formula & space group & functional & volume [Å³/atom] \\
\hline
trigonal Au4ZnIn2Sn3 & P3m1 & r2SCAN meta-GGA & 22.7 \\